First-principles data

Formula & Space group & Functional & Remark & Result \\
\hline
CsLi$_2$P & R-3m & r²SCAN & - & unit cell volume (hexagonal axes) 305.2 Å³; number of atoms in the cell 12 \\
Sc$_3$Mn$_2$OsSi$_3$ & Amm2 & GGA-PBE & - & unit cell volume (18 atoms) 284.4 Å³ \\
CsLaTiS$_4$ & P2$_1$2$_1$2$_1$ & r2SCAN+rVV10 & - & unit cell volume 830.5 Å³; number of atoms in the cell 28 \\
β-BaZn$_2$As$_2$ & I4/mmm & r²SCAN & - & unit cell volume (Z = 2) 230.5 Å³ \\
SrTa2S4 & Imm2 & r²SCAN & - & unit cell volume (14 atoms) 294.8 Å³; volume per atom 21.06 Å³ \\
AgMnTe2 & R3m & SevenNet-l3i5 (machine-learned potential) & not the ground state & unit cell volume (hexagonal axes) 331.3 Å³; number of formula units Z 3 \\
rock salt CaSe & Fm-3m & LDA & - & unit cell volume 194.2 Å³; number of atoms in the cell 8 \\
K$_{19}$BaO(CN$_2$)$_8$F$_3$ & Cm & r2SCAN+rVV10 & - & unit cell volume 1729 Å³; number of atoms in the cell 96 \\